Task: estimate the r²SCAN+U result for Al_{i} in Ba2 Ni1 O6 U1 in Fm-3m.
Answer: insertion voltage for a single Al atom 0.45 V, effective volume of one added aluminum atom 23.2 Å3 and change in total magnetization of the cell upon insertion of one Al atom 1 μ_B